Computed values

Task: estimate the r2SCAN and HSE06 result for La₃MnFeS₇ [P6₃].
Answer: maximum thickness-shear-mode (TSM) coupling coefficient k² 14.9 %, maximum e_31,f of a clamped film 1.31 C/m2 and maximum energy harvesting figure of merit 6.9 GPa

Q: What does r2SCAN+rVV10 give for CsGdSiS₄ [P2₁2₁2₁] (T/K = 600)?
A: The lattice heat conductivity is 0.56 W/(m K), the isotopically pure lattice thermal conductivity is 0.57 W/(m K), the κ_L at 100 nm grain size is 0.51 W/(m K), the lattice thermal diffusivity (D_lat) is 0.38 mm²/s, the volumetric heat capacity at constant volume is 1.50 MJ/(m³ K) and the anharmonic linewidth/frequency (heat-capacity-weighted, %) is 4.5.

Q: What does r2SCAN+rVV10 with HSE06 band edges give for an aluminum-site vacancy (V_Al) in CdAl₄Sb₄S [R3m] (3a site, fractional coordinates 0, 0, 0.79, growth limit where the defect forms most readily)?
A: The ΔE_f(q = -1) with the Fermi energy at the VBM is 3.10 eV, the ΔE_f(q = -2) with the Fermi energy at the VBM is 3.70 eV and the ΔE_f(q = -3) with the Fermi energy at the VBM is 4.92 eV.

Q: What does r2SCAN+rVV10 give for AlHCl4 [C2/c]?
A: The valence-band hole effective mass at an angle of 11° to the reciprocal axis a* is 2.5 m₀, the hole effective mass at 11° from the c axis is 4.4 m₀ and the hole effective mass along the b axis is 29 m₀.

Task: estimate the r²SCAN result for Na₂BO₂(OH) [Pnma].
Answer: absolute value of eQV_zz/h at the boron nucleus 2.55 MHz and maximum boron nuclear quadrupole resonance (NQR) frequency 1.33 MHz

Task: estimate the GGA-PBEsol result for Cr₅Te₄ [I4/m] (at the lattice parameters of Ti₅Te₄) (remark: doubtful).
Answer: density of electronic states g(E) within roughly 0.2 eV on either side of the Fermi level 0.914 states/eV per atom, spin polarisation near the Fermi level -24.00 % and maximum atom-resolved spin moment 2.474 Bohr magnetons

Q: What does r²SCAN give for Co₆Al₅Si [Cmmm]?
A: The heat of formation is -0.54 eV/atom.

Task: estimate the GGA-PBEsol result for WOs₂Ga [P4/mmm].
Answer: heat of formation 0.00 eV/atom

Q: What does r2SCAN with HSE06 band edges give for Ta on Zr's site in orthorhombic-I ZrO2 [Pbca]?
A: The transition level ε(0/+) measured from the VBM is 4.50 eV and the donor ionization energy (0/+) is 0.88 eV.

Task: estimate the r2SCAN+SOC result for conduction electrons in AgIn₅Te₈ [P4̄2m] (remark: The undoped crystal's own electrons and holes change the coefficient by 10 μV/K or more up to 10¹⁸ per cm³ at 900 K, and the second set's often at heavier doping and lower temperature too. Those values hang on the gap, and on giving electrons and holes the same relaxation time. r2SCAN usually makes a gap too narrow. HSE06 gives these bands a gap of 0.90 eV).
Answer: Seebeck coefficient at 900 K and a carrier concentration of 1e+18 cm⁻³ -354 μV/K, Seebeck coefficient at 900 K and a carrier concentration of 1e+19 cm⁻³ -328 μV/K, Seebeck coefficient at 900 K and a carrier concentration of 1e+20 cm⁻³ -191 μV/K and Seebeck coefficient at 900 K and a carrier concentration of 1e+21 cm⁻³ -92 μV/K

Task: estimate the r2SCAN+rVV10 result for Ca₂Ni₂Zn [Immm].
Answer: B_0 68 GPa

Q: What does HSE12s give for a sheet of TaPtS2Se2 [Cm] (3 layers)?
A: The calculated bandgap is 0.00 eV.

Q: What does r²SCAN give for Sc₅Ni₂In₄ [Pbam]?
A: The avg. Bader charge (Sc) is 1.43 e, the avg. Bader charge (Ni) is -1.45 e and the avg. Bader charge (In) is -1.06 e.

Task: estimate the r2SCAN+rVV10 result for RbTlBeCl4 [P21/m].
Answer: avg. Bader vol. (Rb) 25.9 Å^3, avg. Bader vol. (Tl) 32.6 Å^3, avg. Bader vol. (Be) 1.8 Å^3 and avg. Bader vol. (Cl) 31.7 Å^3

Q: What does r2SCAN+rVV10 give for tin selenide monolayer/iridium(111)?
A: The work per unit area to rigidly separate the interface is 1.70 J/m2, the interface distance d is 2.43 angstrom, the WF of the contact is 5.64 eV and the change in E_vac after adding the 2D layer is -1.46 eV.

Task: estimate the r²SCAN result for Sr5InGa4 [P4/mmm].
Answer: shear modulus 25.2 GPa, elastic modulus (E) 58.5 GPa, ν 0.16, density 4.56 g/cc, bulk modulus (K) 28.6 GPa and universal anisotropy index A^U 0.25

Task: estimate the r²SCAN result for a (210)-oriented surface of ZrRhSb [F4̄3m] (remark: may be polar).
Answer: surface energy γ 1.87 J/m2

Q: What does r²SCAN give for Hg₃BeS₄ [I4̄2m]?
A: The rms displacement of Be along one axis at 0 K is 7.1 pm, the rms displacement of Be along one axis at room temperature is 11.0 pm, the rms displacement of S along one axis at 0 K is 5.2 pm, the rms displacement of S along one axis at room temperature is 11.5 pm, the rms displacement of Hg along one axis at 0 K is 4.7 pm and the rms displacement of Hg along one axis at room temperature is 17.2 pm.

Q: What does r2SCAN with HSE06 band edges give for substitutional antimony on the tin site (Sb_Sn) in chalcopyrite BeSnAs₂ (in the growth regime where the defect forms most readily)?
A: The ΔE_f(q = +1) with the Fermi energy at the VBM is 0.17 eV, the ΔE_f(q = 0) with the Fermi energy at the VBM is 1.07 eV and the ΔE_f(q = -1) with the Fermi energy at the VBM is 2.23 eV.

Q: What does r2SCAN with HSE06 band edges give for ScRu on AlGaAs2(001) (remark: this method failed its lab check)?
A: The E_c − E_F at the interface is 0.74 eV and the E_F − E_v at the interface is 1.00 eV.

Q: What does r2SCAN+U give for spinel MnGa₂O₄ (T/K = 300)?
A: The 50% quantile of the κ_L-weighted phonon frequency distribution for a 100 nm grain size is 95 cm-1 and the 90% quantile of the κ_L-weighted phonon frequency distribution for a 100 nm grain size is 267 cm-1.

Q: What does HSE give for ZrNbN [P4/nmm]?
A: The calculated bandgap is 0.00 eV.

Q: What does r²SCAN give for LaMgCuZn [F4̄3m]?
A: The C11 is 95.7 GPa, the C12 is 42.2 GPa and the C44 is 21.8 GPa.

Task: estimate the r2SCAN+rVV10 result for a-Sn-In-Ga-Zn-O (cation ratio Sn:In:Ga:Zn = 65:21:9:5) (remark: a learned potential made the glass).
Answer: density 6.487 g/cc, elastic modulus (E) 122.524 GPa, average coordination number of the cations 5.610, average bond length 2.068 angstrom and energy of formation ΔE_f -1.764 eV/atom